cubic Y2Ir2O7 (yttrium iridate) (Fd-3m) | r2SCAN | net magnetization: 0.18 μB/atom
monoclinic FeHCl6 (C2/m), at 2 GPa | LDA | net magnetization: 0.00 μB/atom